1. c-zirconium(IV) nitride, holes: HSE06 with spin–orbit coupling peak relaxation-time-normalized power factor at 300 K with S at least 100 μV K⁻¹ in absolute value 9.3 ×10¹⁰ W/(m K² s)
2. SmOBr [P4/nmm], holes: r2SCAN with spin–orbit coupling (PF/τ)_max (300 K) 12 ×10¹⁰ W/(m K² s), (PF/τ)_max (600 K) 27 ×10¹⁰ W/(m K² s), (PF/τ)_max (900 K) 39 ×10¹⁰ W/(m K² s)
3. MgHg3Se4 [P-43m, #215], holes: HSE06 with spin–orbit coupling peak relaxation-time-normalized power factor at 600 K with S at least 100 μV K⁻¹ in absolute value 26 ×10¹⁰ W/(m K² s)
4. Ba(BrO3)2 [C2/c], holes: HSE06 with spin–orbit coupling (PF/τ)_max (300 K) 13 ×10¹⁰ W/(m K² s), (PF/τ)_max (600 K) 17 ×10¹⁰ W/(m K² s), (PF/τ)_max (900 K) 16 ×10¹⁰ W/(m K² s)
5. calcium digermanide [P6_3mc, #186], electrons: r2SCAN with spin–orbit coupling (remark: The undoped crystal's own electrons and holes change the coefficient by 10 μV/K or more up to 10²¹ per cm³ at 300 K, up to 10²¹ at 600 K and up to 10²¹ at 900 K, and the second set's often at heavier doping and lower temperature too. Those values hang on the overlap, and on giving electrons and holes the same relaxation time. r2SCAN can close a real gap. HSE06 gives these bands no gap) (PF/τ)_max (300 K) 15 ×10¹⁰ W/(m K² s), (PF/τ)_max (600 K) 51 ×10¹⁰ W/(m K² s), (PF/τ)_max (900 K) 88 ×10¹⁰ W/(m K² s)
6. Ti3O5(SeO3) [P1, #1], electrons: HSE06 with spin–orbit coupling (PF/τ)_max (300 K) 7.2 ×10¹⁰ W/(m K² s), (PF/τ)_max (600 K) 15 ×10¹⁰ W/(m K² s), (PF/τ)_max (900 K) 18 ×10¹⁰ W/(m K² s)
7. AgZnInTe3 [Cm], electrons: HSE06 with spin–orbit coupling peak relaxation-time-normalized power factor at 300 K with S at least 100 μV K⁻¹ in absolute value 1.2 ×10¹⁰ W/(m K² s), peak relaxation-time-normalized power factor at 600 K with S at least 100 μV K⁻¹ in absolute value 3.7 ×10¹⁰ W/(m K² s)
8. Ba4PdO6 [R-3c], electrons: HSE06 with spin–orbit coupling (PF/τ)_max (300 K) 22 ×10¹⁰ W/(m K² s), (PF/τ)_max (600 K) 24 ×10¹⁰ W/(m K² s), (PF/τ)_max (900 K) 22 ×10¹⁰ W/(m K² s)